{"compound": "amorphous tungsten-titanium-aluminum (63 at.% W, 19 at.% Ti and 18 at.% Al)", "method": "DFT (r2SCAN)", "remark": "a learned potential made the glass; some cells are partly ordered", "electrical resistivity at 300 K from the Kubo-Greenwood formula [μΩ-cm]": 163}
{"compound": "amorphous nickel-titanium-aluminum-phosphorus (44 at.% Ni, 27 at.% Ti, 19 at.% Al and 10 at.% P)", "method": "DFT (r2SCAN)", "remark": "a learned potential made the glass; some cells are partly ordered", "electrical resistivity at 300 K from the Kubo-Greenwood formula [μΩ-cm]": 200}